InTaS2 in P-6m2 | r2SCAN | Ta–S nearest-neighbor distance: 2.46 angstrom | In–S nearest-neighbor distance: 2.85 angstrom